{"formula": "Pd₅Te₃", "sg": "P2₁", "xc": "r2SCAN+rVV10", "total spin moment [μB per formula unit]": 0.00}
{"formula": "Mn₃Fe₃Ge₂", "sg": "R3̄m", "xc": "DFT-PBEsol", "remark": "doubtful; another spin order may be lower", "total spin moment [μB per formula unit]": 5.10}
{"formula": "TaNb₂O₆", "sg": "P4₂/mnm", "xc": "DFT-PBEsol", "total spin moment [μB per formula unit]": 0.00}
{"formula": "Ba₃Ti₃O₈", "sg": "P1̄", "xc": "r2SCAN+U", "total spin moment [μB per formula unit]": 0.00}
{"formula": "YFe₂CoC", "sg": "P4/mmm", "xc": "DFT (r2SCAN)", "remark": "doubtful; another spin order may be lower", "total spin moment [μB per formula unit]": 2.45}
{"formula": "CoCu₂", "sg": "Cmcm", "xc": "HISS", "remark": "other calculations of this phase find no net moment", "total spin moment [μB per formula unit]": 1.94}
{"formula": "NiFe", "sg": "R3̄m", "xc": "DFT-PBE", "total spin moment [μB per formula unit]": 3.13}
{"formula": "NaPO₂F₂", "sg": "C2/c", "xc": "r2SCAN+rVV10", "total spin moment [μB per formula unit]": 0.00}
{"formula": "iron(II) selenide", "sg": "P6₃mc", "xc": "DFT (LDA)", "remark": "another spin order may be lower", "total spin moment [μB per formula unit]": 1.19}
{"formula": "La₃Ge₄Br", "sg": "P4̄m2", "xc": "r2SCAN+rVV10", "total spin moment [μB per formula unit]": 0.00}
{"formula": "Fe₄Ni₅", "sg": "I4/mmm", "xc": "DFT-PBEsol", "total spin moment [μB per formula unit]": 13.68}
{"formula": "Fe₃PtB₂", "sg": "Fmm2", "xc": "HISS", "remark": "another spin order may be lower", "total spin moment [μB per formula unit]": 8.69}
{"formula": "Ir₄Si₅", "sg": "P2₁/m", "xc": "DFT (r2SCAN)", "total spin moment [μB per formula unit]": 0.00}
{"formula": "Ra₂FeWO₆", "sg": "I4/mmm", "xc": "r2SCAN+U", "total spin moment [μB per formula unit]": 0.00}
{"formula": "Ca₂Cu₃", "sg": "Cmcm", "xc": "DFT (r2SCAN)", "total spin moment [μB per formula unit]": 0.00}
{"formula": "Na₃SnO₃(NH₂)", "sg": "P1̄", "xc": "DFT (r2SCAN)", "total spin moment [μB per formula unit]": 0.00}
{"formula": "Pb2SbBr", "sg": "R-3m", "xc": "HSEsol", "total spin moment [μB per formula unit]": 0.00}
{"formula": "PbBeF₆", "sg": "P1̄", "xc": "DFT (r2SCAN)", "total spin moment [μB per formula unit]": 0.00}
{"formula": "YNi2CAs", "sg": "Cmcm", "xc": "DFT-PBE", "total spin moment [μB per formula unit]": 0.00}
{"formula": "SrNb₁₅N₂₀", "sg": "Cm", "xc": "DFT (r2SCAN)", "total spin moment [μB per formula unit]": 0.00}
{"formula": "Mn2Co3Si", "sg": "P63/mmc", "xc": "optB86b-vdW", "total spin moment [μB per formula unit]": 10.16}
{"formula": "ZnMnGa₄Se₈", "sg": "P4̄", "xc": "r2SCAN+rVV10", "total spin moment [μB per formula unit]": 0.00}
{"formula": "MgZnTaN₃", "sg": "C2/m", "xc": "hybrid DFT (HSE06)", "total spin moment [μB per formula unit]": 0.00}
{"formula": "CaBi₂IBr₃", "sg": "P2₁/m", "xc": "r2SCAN+rVV10", "total spin moment [μB per formula unit]": 0.00}
{"formula": "strontium cerate", "sg": "R3̄", "xc": "DFT (r2SCAN)", "total spin moment [μB per formula unit]": 0.00}
{"formula": "Na₂Ti₂TeO₈", "sg": "P4₃2₁2", "xc": "r2SCAN+rVV10", "total spin moment [μB per formula unit]": 0.00}
{"formula": "NbPd2Zn", "sg": "P4/mmm", "xc": "DFT (r2SCAN)", "total spin moment [μB per formula unit]": 0.00}
{"formula": "MnFeCo₆", "sg": "P4/mmm", "xc": "revPBE", "total spin moment [μB per formula unit]": 14.16}
{"formula": "Ba₃SrCu₂", "sg": "C2/m", "xc": "r2SCAN+rVV10", "total spin moment [μB per formula unit]": 0.26}
{"formula": "Sr₂GeC₃H₂", "sg": "P3̄m1", "xc": "DFT (r2SCAN)", "total spin moment [μB per formula unit]": 0.00}
{"formula": "Ba₂CuGa", "sg": "P6₃/mmc", "xc": "rev-vdW-DF2", "total spin moment [μB per formula unit]": 0.00}
{"formula": "MoFeP", "sg": "P4/nmm", "xc": "DFT (r2SCAN)", "total spin moment [μB per formula unit]": 0.08}